{"compound": "Au2HgTl2Bi", "space_group": "R3m", "method": "PBEsol with the coupling to phonons", "electronic heat capacity coefficient γel [mJ/(mol K²)]": 9.34}